Computed values

We ran DFT-r2SCAN on B2 VMn and found that its cell volume V (2 atoms) is 26.34 Å³.

When Cd₂SnSiP₄ (space group I-4, #82) is calculated with mBEEF, the unit-cell volume is 373.6 Å³ and the number of formula units Z is 2.

When Ba₂GeO₄ (space group Pna2₁, #33) is calculated with DFT-HSE06, the unit-cell volume is 962.6 Å³, the number of atoms in the cell is 56 and the volume per atom is 17.19 Å³.

We ran DFT-r2SCAN on Ni₃Fe (space group Fm-3m, #225) and found that its unit cell volume is 174.3 Å³ and its number of atoms in the cell is 16.

We ran PBE+D4 on BiSe₃ (space group P4/mmm, #123) and found that its unit-cell volume is 102.2 Å³ and its number of formula units Z is 1.

When LiVSe₂ (space group P-3m1, #164) is calculated with r²SCAN+rVV10, the volume of the conventional unit cell (Z = 1) is 73.16 Å³.

When ordered Sn₀.₂₅Si₀.₂₅Ge₀.₅ (space group P-4m2, #115) is calculated with GFN1-xTB (tight binding), the cell volume is 101.0 Å³, the number of atoms in the cell is 4 and the volume per atom is 25.24 Å³.

When C₆H₁₄CuN₂O₅ (space group C2/c, #15) is calculated with r²SCAN+rVV10, the conventional cell volume (112 atoms) is 915.0 Å³ and the volume per atom is 8.170 Å³.

When Nb₃W₃Ge₂Si (space group P-62m, #189) is calculated with DFT-r2SCAN, the cell volume V is 141.9 Å³ and the number of formula units Z is 1.

We ran PET-MAD-S 1.6 (machine-learned potential) on GaP3 (space group R-3m) and found that its cell volume (hexagonal axes) is 421.6 Å³ and its number of atoms in the cell is 24.

We ran DFT-PBEsol on Fe3PtNi4 (space group Cmmm) and found that its unit cell volume (Z = 2) is 182.5 Å³.

When Lu₃Pt₂PdBi₃ (space group Imm2, #44) is calculated with PET-OMat-S (machine-learned potential), the unit cell volume (18 atoms) is 443.6 Å³.

When B20 PtAl (space group P2₁3, #198) is calculated with DFT-PBEsol, the volume of the unit cell (8 atoms) is 115.4 Å³.

When HfZnNi (space group I4mm, #107) is calculated with DFT-r2SCAN, the unit cell volume is 90.11 Å³ and the number of atoms in the cell is 6.

When SrCoMoN₃ (space group Cc, #9) is calculated with DFT-r2SCAN, the volume of the conventional unit cell is 333.1 Å³, the number of atoms in the cell is 24 and the volume per atom is 13.88 Å³.

We ran OFR2 on V3Ag4 (space group P6/mmm) and found that its unit cell volume is 106.3 Å³, its number of formula units Z is 1 and its volume per atom is 15.19 Å³.

We ran MACE-MPA-0 (machine-learned potential) on Bi₂Sb₂SeSTe₄ (space group Cm, #8) and found that its cell volume is 670.5 Å³ and its number of formula units Z is 2.

We ran DFT-HSE06 on ZnY₂O₄ (space group Fd-3m, #227) and found that its conventional cell volume is 795.9 Å³ and its number of atoms in the cell is 56.

We ran DFT-PBEsol on Fe2Co4AlZn (space group P4/nmm) and found that its unit cell volume (16 atoms) is 176.8 Å³.

We ran DFT-r2SCAN on LaTiTaO₆ (space group P312, #149) and found that its unit-cell volume (Z = 1) is 121.8 Å³ and its volume per atom is 13.53 Å³.

When Ag2In (space group P63/mmc) is calculated with SevenNet-l3i5 (machine-learned potential), the volume of the unit cell (Z = 2) is 119.5 Å³.

We ran N12 on TaW₂Ga (space group Ama2, #40) and found that its cell volume is 251.5 Å³ and its number of formula units Z is 4.

We ran SevenNet-l3i5 (machine-learned potential) on EuAgSF (space group P4/nmm) and found that its unit cell volume is 151.4 Å³ and its number of formula units Z is 2.

When VAsO₅ (space group C2, #5) is calculated with DFT-r2SCAN, the unit cell volume is 413.0 Å³, the number of atoms in the cell is 28 and the volume per atom is 14.75 Å³.

We ran N12 on Cs₂MgZnAg₂Se₄ (space group C222, #21) and found that its unit cell volume (20 atoms) is 592.8 Å³.

When Ba₆N₂BiAs (space group Fm-3m, #225) is calculated with DFT-PBEsol, the cell volume is 1267 Å³, the number of formula units Z is 4 and the volume per atom is 31.67 Å³.

We ran HSE06+D3(BJ) on InTe (space group P-1, #2) and found that its volume of the unit cell is 117.4 Å³ and its number of atoms in the cell is 4.

We ran DFT-r2SCAN on HfNiBC (space group Pm, #6) and found that its unit cell volume (Z = 1) is 43.56 Å³.

When RbCdBiCl6 (space group P312) is calculated with PET-OMAD-S (machine-learned potential), the unit-cell volume (Z = 1) is 296.5 Å³.

When Mn2Sc2S5 (space group P2/c) is calculated with r²SCAN+rVV10, the cell volume V (Z = 2) is 380.9 Å³ and the volume per atom is 21.16 Å³.

We ran PET-MAD-S 1.6 (machine-learned potential) on PbCdSSe (space group R-3m, #166) and found that its volume of the unit cell (hexagonal axes) is 591.0 Å³ and its number of atoms in the cell is 24.

We ran DFT-PBE on LiYAsH (space group P-6m2, #187) and found that its cell volume (4 atoms) is 58.32 Å³ and its volume per atom is 14.58 Å³.